Computed values

BN (F-43m, #216), [110], [001] shear strain component = +0.75%
functional: r2SCAN meta-GGA
min. optical phonon freq. at Γ (imag. as negative): 1033 1/cm

ScSe6Tl3U2 (C2/m, #12)
functional: r2SCAN+rVV10
formation enthalpy: -1.3 eV per atom

GeInNa (F-43m, #216), neutral vacancy on the Ge sublattice (VGe), pure-element reservoirs, 24-atom supercell
functional: HSE06 hybrid DFT
remark: doubtful: it includes the strain energy of another functional's geometry
E_form: 0.7 eV

Ag4CaP2 (P42/mnm, #136), (001) surface plane, 6.1 Å thick film
functional: optB88-vdW
D(E) averaged from about 0.2 eV below to about 0.2 eV above E_F: 0.204 states/eV per atom